Computed values

crystal & symmetry & functional & volume-normalised absorption cross-section of a small spherical particle in water over 400–700 nm [μm²/μm³] & volume-normalised absorption cross-section of a small spherical particle in water over 700–1350 nm [μm²/μm³] \\
\hline
RbCu$_4$S$_3$ & #123 & r²SCAN & 5.5 & 7.8 \\
Ba$_4$Pt$_3$Cu & #25 & r²SCAN & 15 & 6.2 \\
AuZn$_{12}$Ga$_6$ & #148 & r²SCAN & 7.3 & 2.2 \\
YCu$_2$Al$_4$ & #62 & r²SCAN & 9.3 & 5.0 \\